PBEsol run on cubic spinel MgV2O4 (remark: not the ground state) finished: unit cell volume = 581.1 Å³, number of formula units Z = 8
r2SCAN run on Sc2MnAgC (P4/mmm) finished: unit cell volume (Z = 1) = 81.38 Å³, volume per atom = 16.28 Å³
r2SCAN+rVV10 run on ZnIn2SnO6 (Ibca) finished: unit cell volume = 981.6 Å³, number of formula units Z = 8
r2SCAN run on W3Ni2 (C2/m) finished: unit cell volume (Z = 2) = 136.8 Å³
HSE06 run on MgZrHg (P4/nmm) finished: unit cell volume = 129.8 Å³, number of formula units Z = 2, volume per atom = 21.63 Å³
r2SCAN+rVV10 run on antimony thiophosphate (P21/m) finished: unit cell volume = 299.3 Å³, number of atoms in the cell = 12
r2SCAN run on Ti2SiGe (Pm) finished: unit cell volume (4 atoms) = 61.32 Å³
r2SCAN+rVV10 run on gallium antimonate (I41md) finished: unit cell volume = 257.5 Å³, number of formula units Z = 4
PET-OMAD-S+D3(BJ) (machine-learned potential) run on InGeS3 (P-31m) finished: unit cell volume = 207.5 Å³, number of formula units Z = 2
r2SCAN run on K(HF)2(AsF6) (C2/m) finished: unit cell volume = 328.6 Å³, number of formula units Z = 2
r2SCAN run on PtCuAl (Fdd2) finished: unit cell volume = 324.2 Å³, number of atoms in the cell = 24, volume per atom = 13.51 Å³
PBE run on strontium zirconate (Pnma) finished: unit cell volume = 283.4 Å³, number of formula units Z = 4, volume per atom = 14.17 Å³